Q: What does PET-MAD-S 1.6 (machine-learned potential) give for Hf6PtSn (P3)?
A: The cell volume per atom is 20.5 Å³/atom.

Task: estimate the DFT-r2SCAN result for Sc2VRu3 (Cmmm).
Answer: Sc 3d PDOS at EF (states/eV/Sc atom) 0.19, V 3d PDOS at EF (states/eV/V atom) 0.33 and Ru 4d PDOS at EF (states/eV/Ru atom) 0.18

Task: estimate the DFT-r2SCAN result for Ca5Si2As6 (Pbam).
Answer: energy above the ground-state hull 46 meV atom⁻¹, cohesive energy of the solid 3.88 eV per atom and density ρ 3.79 g cm⁻³

Q: What does r2SCAN+rVV10 give for Cs2La2PaS6 (C2/m)?
A: The saturation magnetisation μ_0M_s is 0.031 T.

Q: What does r2SCAN+U give for K4CuZn3F12 (I4/mmm)?
A: The Vzz at the K nucleus is 0.194 ×10²¹ V/m², the quadrupole asymmetry parameter for potassium is 0.78, the absolute value of eQV_zz/h at the potassium nucleus is 0.283 MHz, the highest-frequency K NQR line is 0.156 MHz, the Vzz at the Cu nucleus is 30.3 ×10²¹ V/m² and the quadrupole asymmetry parameter for copper is 0.00.

Task: estimate the r2SCAN+rVV10 with HSE06 band edges result for the point defect F(S) in ordered GeSe0.75S0.25 (P-1) (in the growth environment that most promotes this defect).
Answer: E_form (EF at midgap) 1.32 eV

Q: What does HSE06 with spin–orbit coupling give for the interface of Ga0.25Al0.75N with Ga0.75Al0.25N on Al0.9375Ga0.0625N(10−10)?
A: The conduction band discontinuity ΔEc (positive if higher in Ga0.75Al0.25N) is -0.581 eV, the theoretical Eg(Al0.75Ga0.25N) is 4.98 eV and the theoretical Eg(Al0.25Ga0.75N) is 3.94 eV.

Task: estimate the DFT-r2SCAN result for Hf2Ti4Ge3N3 (C2/c).
Answer: Bader volume averaged over Hf sites 12.9 Å^3, Bader volume averaged over Ti sites 9.5 Å^3, Bader volume averaged over Ge sites 21.1 Å^3 and Bader volume averaged over N sites 11.7 Å^3